Task: estimate the DFT-r2SCAN result for Al2B2PAs3 (space group Cm).
Answer: cell volume V 280.2 Å³, number of atoms in the cell 16 and volume per atom 17.51 Å³

Q: What does DFT-r2SCAN give for Tl6WO12 (space group R-3)?
A: The cell volume V (hexagonal axes) is 776.9 Å³ and the number of formula units Z is 3.

Task: estimate the DFT-r2SCAN result for GaSi3C3N (space group Pmm2).
Answer: cell volume V (Z = 1) 84.08 Å³ and volume per atom 10.51 Å³

Q: What does DFT-r2SCAN give for β-MgH2 (space group Pa-3)?
A: The cell volume V (12 atoms) is 109.7 Å³.

Task: estimate the N12 result for TaNiO4 (space group I-4m2).
Answer: cell volume V 136.3 Å³ and number of atoms in the cell 12

Q: What does DFT-PBEsol give for ZnO (space group F-43m)?
A: The cell volume V (8 atoms) is 94.77 Å³.

Task: estimate the RPBE result for Li2In2SiS6 (space group Cc).
Answer: cell volume V (44 atoms) 1071 Å³

Q: What does PET-OMAD-S (machine-learned potential) give for Ga3Al5As6Sb2 (space group Cm)?
A: The cell volume V is 777.0 Å³ and the number of formula units Z is 2.

Task: estimate the DFT-r2SCAN result for GaCaAsF (space group R-3m).
Answer: cell volume V (hexagonal axes) 464.9 Å³ and number of atoms in the cell 24

Task: estimate the DFT-r2SCAN result for SnRh3 (space group Pm-3m).
Answer: cell volume V (4 atoms) 60.40 Å³

Task: estimate the DFT-r2SCAN result for Al2Th2C3 (space group Pnnm).
Answer: cell volume V (Z = 2) 221.1 Å³ and volume per atom 15.79 Å³

Q: What does DFT-r2SCAN give for Zn2Au3AgMg2Ba2 (space group C2)?
A: The cell volume V is 478.5 Å³ and the number of formula units Z is 2.